Computed values

calcium titanium oxide Ca<sub>3</sub>TiO<sub>5</sub> (Pnma) / PET-MAD, harmonic, on a structure that the potential relaxed and DFT didn't / ratio of the lowest phonon gap's upper edge to its lower (1 if there is no gap) by a learned potential: 1.19 / zero-point energy by a learned potential: 61.4 meV per atom / vibrational entropy at 298 K by a learned potential: 183.6 J/(mol K)
ZrTa2Mo (Immm) / r2SCAN / energy above hull: 101 meV/atom / cohesive energy: 6.83 eV/atom / states at Fermi level: 0.96 per eV per atom / unenhanced Sommerfeld coefficient: 9.04 mJ/(mol K²) / density: 12.34 g/cm³ / formation energy with spin-orbit coupling: -0.019 eV/atom
Ti-Zn-Ga compound TiZnGa (P-6m2) / r2SCAN / energy above hull: 40 meV/atom / cohesive energy: 3.38 eV/atom / states at Fermi level: 0.37 per eV per atom / unenhanced Sommerfeld coefficient: 2.64 mJ/(mol K²) / density: 6.73 g/cm³
Hf-Zr-V compound HfZr<sub>3</sub>V<sub>8</sub> (R3m) / r2SCAN / energy above hull: 64 meV/atom / cohesive energy: 5.01 eV/atom / states at Fermi level: 1.46 per eV per atom / unenhanced Sommerfeld coefficient: 41.2 mJ/(mol K²) / density: 7.00 g/cm³ / formation energy with spin-orbit coupling: 0.054 eV/atom
magnesium nickel silicide MgNi<sub>2</sub>Si<sub>2</sub>, (100) slab, thickness ≈ 11 Å, indices referred to the ordered cell / PBEsol+DMFT / electronic heat capacity coefficient γ: 5.885 mJ/(mol K²)
magnesium platinum silicide Mg<sub>3</sub>Pt<sub>2</sub>Si<sub>2</sub> (Pbcm) / r2SCAN / energy above hull: 0.0 meV/atom / cohesive energy: 4.41 eV/atom / states at Fermi level: 0.25 per eV per atom / unenhanced Sommerfeld coefficient: 4.06 mJ/(mol K²) / density: 7.07 g/cm³ / formation energy with spin-orbit coupling: -0.707 eV/atom
Mg-Ni-Sn compound MgNi<sub>4</sub>Sn<sub>5</sub> (C2/m) / r2SCAN / energy above hull: 94 meV/atom / cohesive energy: 3.78 eV/atom / states at Fermi level: 0.36 per eV per atom / unenhanced Sommerfeld coefficient: 8.5 mJ/(mol K²) / density: 7.94 g/cm³ / formation energy with spin-orbit coupling: -0.111 eV/atom
Pd-substituted AuGa<sub>2</sub> (3 of 7 Au sites) / r2SCAN / volume change on forming from the elements: -0.335 % / heat of formation: -0.323 eV/atom / energy above competing phases: 0.0036 eV/atom
La2MgAl2 (P4/mbm) / r2SCAN / energy above hull: 77 meV/atom / cohesive energy: 3.67 eV/atom / states at Fermi level: 0.95 per eV per atom / unenhanced Sommerfeld coefficient: 11.20 mJ/(mol K²) / density: 4.17 g/cm³
Ti5Ge3 (P63/mcm) / r2SCAN / energy above hull: 0.0 meV/atom / cohesive energy: 5.13 eV/atom / states at Fermi level: 0.55 per eV per atom / unenhanced Sommerfeld coefficient: 10.40 mJ/(mol K²) / density: 5.92 g/cm³
Au-Al compound Au<sub>3</sub>Al (Pmmn) / r2SCAN / energy above hull: 42 meV/atom / cohesive energy: 3.68 eV/atom / states at Fermi level: 0.28 per eV per atom / unenhanced Sommerfeld coefficient: 2.64 mJ/(mol K²) / density: 15.29 g/cm³ / formation energy with spin-orbit coupling: -0.228 eV/atom
Ta3MnRu4 (Pmmm) / r2SCAN / energy above hull: 5 meV/atom / cohesive energy: 6.96 eV/atom / states at Fermi level: 0.40 per eV per atom / unenhanced Sommerfeld coefficient: 7.52 mJ/(mol K²) / density: 13.59 g/cm³ / formation energy with spin-orbit coupling: -0.432 eV/atom
Ac<sub>2</sub>Sc<sub>2</sub>Si<sub>2</sub>C (I4/mmm) / r2SCAN / energy above hull: 0.0 meV/atom / cohesive energy: 5.35 eV/atom / states at Fermi level: 0.07 per eV per atom / unenhanced Sommerfeld coefficient: 1.19 mJ/(mol K²) / density: 5.96 g/cm³ / formation energy with spin-orbit coupling: -0.773 eV/atom
InMo3N5 (P3m1) / PET-MAD, harmonic, on a structure that the potential relaxed and DFT didn't / ratio of the lowest phonon gap's upper edge to its lower (1 if there is no gap) by a learned potential: 1.28 / zero-point energy by a learned potential: 77.4 meV per atom / vibrational entropy at 298 K by a learned potential: 144.9 J/(mol K)
lithium protactinium zirconium selenide Li<sub>3</sub>Pa<sub>3</sub>ZrSe<sub>8</sub> (R-3m) / r2SCAN / energy above hull: 41 meV/atom / cohesive energy: 4.85 eV/atom / states at Fermi level: 0.49 per eV per atom / unenhanced Sommerfeld coefficient: 17.2 mJ/(mol K²) / density: 6.46 g/cm³ / formation energy with spin-orbit coupling: -1.531 eV/atom
AuZn3 with Ni on 2 of 8 Au sites and Al on 10 of 24 Zn sites / r2SCAN (remark: it fails the test of stability) / volume change on forming from the elements: -1.19 % / heat of formation: -0.2022 eV/atom / energy above competing phases: 0.1146 eV/atom